First-principles data

| Crystal | Symmetry | Case | Functional | Lattice thermal conductivity in 100 nm grains [W/(m K)] | Isochoric heat capacity [MJ/(m³ K)] |
|---|---|---|---|---|---|
| FrCaBO3 | P213 | at 300 K | r²SCAN | 1.0 | 1.61 |